{"formula": "Na2CuSbS4", "sg": "I-42m", "xc": "PET-OMAD-S (machine-learned potential)", "volume of the unit cell [Å³]": 383.9, "number of atoms in the cell": 16, "volume per atom [Å³]": 23.99}